r2SCAN+rVV10 gives monoclinic RbYAs4O12 (space group C2/c, #15) a volume of the unit cell of 1015 Å³, a number of formula units Z of 4 and a volume per atom of 14.10 Å³.
GGA-PBEsol predicts that monoclinic TiSi2O6 (space group C2, #5) has a volume of the unit cell of 265.6 Å³, a number of formula units Z of 2 and a volume per atom of 14.75 Å³.
GGA-PBE predicts that rhombohedral CaZrBi2 (space group R-3m, #166) has a volume of the unit cell (hexagonal axes, Z = 3) of 363.0 Å³ and a volume per atom of 30.25 Å³.
WC gives tetragonal Ti4GaSi (space group I422, #97) a volume of the unit cell (Z = 2) of 188.2 Å³ and a volume per atom of 15.68 Å³.